First-principles data

At the harmonic phonons in HSE06 (as a correction to r²SCAN's) level, anticotunnite Li₂O shows a HSE06 rms displacement of O along one axis at 298 K of 0.084 Å and an O-projected mean phonon frequency ⟨ω⟩ from HSE06 of 372 1/cm.